Simulation summary

Task: estimate the Boltzmann equation in r²SCAN result for rhombohedral Sc$_{3}$AlO$_{6}$ (R-3, rhombohedral) (temperature: 300).
Answer: directionally averaged lattice contribution to the thermal conductivity at 300 K (DFT, r2SCAN) 17.2 W m⁻¹ K⁻¹, minimum over directions of the lattice thermal conductivity κ$_{l}$ at 300 K from r2SCAN Boltzmann transport 15.66 W m⁻¹ K⁻¹, κ$_{ph}$ anisotropy ratio (max/min, 300 K, r2SCAN-BTE) 1.15, mean fractional phonon linewidth at T = 300 K from r²SCAN Boltzmann transport calculations 1.13 % and relative coherence contribution to the lattice thermal conductivity at 300 K (BTE, r2SCAN) 4.52 %